First-principles data

crystal & space group & functional & remark & result \\
\hline
BaNb$_8$O$_{14}$ & No. 164 & r2SCAN meta-GGA & the magnetic order is undecided & net moment per formula unit 1.01 μB \\
Bi2RuO6 & C2/m & r2SCAN meta-GGA & - & net magnetic moment 0.00 μB per formula unit \\
MnNiTi2O6 & R3 & r2SCAN meta-GGA & not the ground state & magnetic moment 7.0 μB/formula unit \\
Fe$_2$Ir$_3$Ti & No. 164 & r2SCAN meta-GGA & - & net moment 2.66 μB/formula unit \\
Ba5CrN5 & C2/m & r2SCAN+rVV10 & - & net magnetic moment per formula unit 0.00 μB \\
Cu$_{13}$Li$_3$ & No. 38 & r2SCAN meta-GGA & - & total magnetic moment 0.00 μB per formula unit \\
2H-S$_2$W & - & r2SCAN+rVV10 & - & total magnetic moment per formula unit 0.00 μB \\
Ca2Tl2N & P-3m1 & rev-vdW-DF2 & - & net magnetic moment 0.00 μB per formula unit \\
Na2PtF4 & P4/mmm & HSE06 hybrid DFT & - & total magnetic moment 0.00 μB per formula unit \\
As$_2$Fe$_2$K & No. 139 & DFT (PBE) & other calculations of this phase find no net moment & magnetic moment per formula unit 1.64 μB \\
Ag2Ni3(TeO6)(TeO3) & P1 & r2SCAN+U & - & magnetic moment 0.00 μB/formula unit \\
CrVO4 & Cc & HSE06 hybrid DFT & - & total magnetic moment per formula unit 3.0 μB \\
NdNi2Ge2 & I4/mmm & r2SCAN meta-GGA & 4f moments left out & total magnetic moment 0.00 μB/formula unit \\
Fe$_3$Pd$_5$Pt$_2$ & No. 123 & MN15-L & another spin order may be lower & net moment per formula unit 11.56 μB \\
AlCoPt$_2$ & No. 123 & r2SCAN+rVV10 & other calculations of this phase find no net moment & net moment 2.08 μB/formula unit \\
Cu3VO4 & I-42m & r2SCAN+rVV10 & - & magnetic moment 0.00 μB per formula unit \\